Calculated properties

* tetragonal Ca2Pd3CuSn4 (space group P-4m2): r²SCAN hyperbolic bandwidth 0.00 eV, average interband ε₂ between 800 and 2500 nm 32
* tetragonal Zr8Al (space group I4/mmm): r²SCAN electron occupation of the 4d subshell per zirconium atom 3.1, centroid of the occupied Zr 4d PDOS (EF = 0) -1.36 eV, electron occupation of the 3p subshell per aluminum atom 2.5, centroid of the occupied Al 3p PDOS (EF = 0) -2.05 eV